Formula & Space group & Method & Unit cell volume [Å³] & Number of formula units Z & Volume per atom [Å³] \\
\hline
MoTi$_2$NbB$_4$ & Amm2 & r2SCAN+D3(BJ) & 167.4 & 2 & 10.46 \\